crystal	symmetry	functional	result
orthorhombic ZrFeCo	Imma, #74	DFT-r2SCAN	states at the Fermi level per eV per atom of its element (Zr 4d) 0.67; states at the Fermi level per eV per atom of its element (Fe 3d) 0.50; states at the Fermi level per eV per atom of its element (Co 3d) 0.64
Rh6In2N	Fm-3m	DFT-r2SCAN	states at the Fermi level per eV per atom of its element (Rh 4d) 0.97; states at the Fermi level per eV per atom of its element (In 5s) 0.092; states at the Fermi level per eV per atom of its element (In 5p) 0.087; states at the Fermi level per eV per atom of its element (N 2p) 0.12
tetragonal TiNi9Zn2	P4/mmm, #123	DFT-r2SCAN	states at the Fermi level per eV per atom of its element (Ti 3d) 0.35; states at the Fermi level per eV per atom of its element (Ni 3d) 0.62; states at the Fermi level per eV per atom of its element (Zn 3d) 0.018
tetragonal Sc4HfZn5	P4/mmm, #123	DFT-r2SCAN	states at the Fermi level per eV per atom of its element (Sc 3d) 1.16; states at the Fermi level per eV per atom of its element (Hf 5d) 1.18; states at the Fermi level per eV per atom of its element (Zn 3d) 0.019
tetragonal FeAuZn6	P4/mmm, #123	DFT-r2SCAN	states at the Fermi level per eV per atom of its element (Fe 3d) 1.00; states at the Fermi level per eV per atom of its element (Au 5d) 0.092; states at the Fermi level per eV per atom of its element (Zn 3d) 0.009
cubic Sc2RuPt	Fm-3m, #225	DFT-r2SCAN	states at the Fermi level per eV per atom of its element (Sc 3d) 0.15; states at the Fermi level per eV per atom of its element (Ru 4d) 0.23; states at the Fermi level per eV per atom of its element (Pt 5d) 0.16
Zr2Ni2Pd	P4/mbm	DFT-r2SCAN	states at the Fermi level per eV per atom of its element (Zr 4d) 0.86; states at the Fermi level per eV per atom of its element (Ni 3d) 0.33; states at the Fermi level per eV per atom of its element (Pd 4d) 0.13
CuGaAl4	C2/m	DFT-r2SCAN	states at the Fermi level per eV per atom of its element (Cu 3d) 0.10; states at the Fermi level per eV per atom of its element (Ga 4s) 0.13; states at the Fermi level per eV per atom of its element (Ga 4p) 0.24; states at the Fermi level per eV per atom of its element (Al 3p) 0.23
Hf5Rh3	P4/mmm	DFT-r2SCAN	states at the Fermi level per eV per atom of its element (Hf 5d) 0.54; states at the Fermi level per eV per atom of its element (Rh 4d) 0.56
V4CoRh4	I4/mmm	DFT-r2SCAN	states at the Fermi level per eV per atom of its element (V 3d) 1.19; states at the Fermi level per eV per atom of its element (Co 3d) 0.61; states at the Fermi level per eV per atom of its element (Rh 4d) 0.53
Hf2Sn	Cmmm	DFT-r2SCAN	states at the Fermi level per eV per atom of its element (Hf 5d) 0.71; states at the Fermi level per eV per atom of its element (Sn 5s) 0.011; states at the Fermi level per eV per atom of its element (Sn 5p) 0.13
cubic LuBe13	Fm-3c, #226	DFT-r2SCAN	states at the Fermi level per eV per atom of its element (Lu 5d) 0.54; states at the Fermi level per eV per atom of its element (Lu 4f) 0.003
ScCrAs2	R-3m	DFT-r2SCAN	states at the Fermi level per eV per atom of its element (Sc 3d) 0.15; states at the Fermi level per eV per atom of its element (Cr 3d) 0.10; states at the Fermi level per eV per atom of its element (As 4s) 0.002; states at the Fermi level per eV per atom of its element (As 4p) 0.083
rhombohedral HfZn3	R-3m, #166	DFT-r2SCAN	states at the Fermi level per eV per atom of its element (Hf 5d) 1.01; states at the Fermi level per eV per atom of its element (Zn 3d) 0.014
rhombohedral Ca3Mg2Ni7	R-3m, #166	DFT-r2SCAN	states at the Fermi level per eV per atom of its element (Ca 3d) 0.23; states at the Fermi level per eV per atom of its element (Ni 3d) 0.85
monoclinic Sr2Pd2Ag3	C2/m, #12	DFT-r2SCAN	states at the Fermi level per eV per atom of its element (Sr 4d) 0.42; states at the Fermi level per eV per atom of its element (Pd 4d) 0.18; states at the Fermi level per eV per atom of its element (Ag 4d) 0.037
orthorhombic Mg5Ni6Si	Immm, #71	DFT-r2SCAN	states at the Fermi level per eV per atom of its element (Ni 3d) 0.70; states at the Fermi level per eV per atom of its element (Si 3p) 0.41
Mn3Pt4Zn	Pmmm	DFT-r2SCAN	states at the Fermi level per eV per atom of its element (Mn 3d) 0.091; states at the Fermi level per eV per atom of its element (Pt 5d) 0.087; states at the Fermi level per eV per atom of its element (Zn 3d) 0.008
tetragonal ZrZnGe	P4/nmm, #129	DFT-r2SCAN	states at the Fermi level per eV per atom of its element (Zr 4d) 0.69; states at the Fermi level per eV per atom of its element (Zn 3d) 0.012; states at the Fermi level per eV per atom of its element (Ge 4s) 0.028; states at the Fermi level per eV per atom of its element (Ge 4p) 0.097
orthorhombic YIrGa	Pnma, #62	DFT-r2SCAN	states at the Fermi level per eV per atom of its element (Y 4d) 0.71; states at the Fermi level per eV per atom of its element (Ir 5d) 0.43; states at the Fermi level per eV per atom of its element (Ga 4s) 0.028; states at the Fermi level per eV per atom of its element (Ga 4p) 0.69
orthorhombic CaNi2Al8	Pbam, #55	DFT-r2SCAN	states at the Fermi level per eV per atom of its element (Ca 3d) 0.31; states at the Fermi level per eV per atom of its element (Ni 3d) 0.29; states at the Fermi level per eV per atom of its element (Al 3p) 0.20
hexagonal TbIrIn	P-62m, #189	DFT-r2SCAN	states at the Fermi level per eV per atom of its element (Tb 5d) 0.64; states at the Fermi level per eV per atom of its element (Ir 5d) 0.46; states at the Fermi level per eV per atom of its element (In 5s) 0.045; states at the Fermi level per eV per atom of its element (In 5p) 0.55
tetragonal La5Ag4Zn	P4/mmm, #123	DFT-r2SCAN	states at the Fermi level per eV per atom of its element (La 5d) 1.10; states at the Fermi level per eV per atom of its element (La 4f) 0.11; states at the Fermi level per eV per atom of its element (Ag 4d) 0.066; states at the Fermi level per eV per atom of its element (Zn 3d) 0.020
tetragonal Ta2NbW	P4/mmm, #123	DFT-r2SCAN	states at the Fermi level per eV per atom of its element (Ta 5d) 0.80; states at the Fermi level per eV per atom of its element (Nb 4d) 1.18; states at the Fermi level per eV per atom of its element (W 5d) 0.79